DFT results

compound & symmetry & method & total magnetization per formula unit [μ_B] \\
\hline
Ca$_3$NiPd & P2$_1$/m, No. 11 & DFT (r2SCAN) & 0.00 \\
La$_5$Ta$_2$O$_{12}$ & C2/m, No. 12 & DFT (r2SCAN) & 0.00 \\